Computed values

Task: estimate the r2SCAN meta-GGA result for LiFePt$_{6}$ (space group #225).
Answer: absorption cross section per unit volume of a small sphere in water from 400 to 700 nm 11 μm²/μm³ and absorption cross section per unit volume of a small sphere in water from 700 to 1350 nm 2.7 μm²/μm³

Q: What does r2SCAN meta-GGA give for Ta$_{5}$Al$_{2}$Sn (space group #69)?
A: The absorption cross section per unit volume of a small sphere in water from 400 to 700 nm is 12 μm²/μm³ and the absorption cross section per unit volume of a small sphere in water from 700 to 1350 nm is 4.8 μm²/μm³.